rock-salt KBr (Fm-3m); PET-MAD-S 1.6+D3(BJ) (machine-learned potential); cell volume: 280.3 Å³; number of formula units Z: 4; volume per atom: 35.03 Å³
SrReO4 (I41/a); r2SCAN; volume of the conventional unit cell: 355.4 Å³; number of formula units Z: 4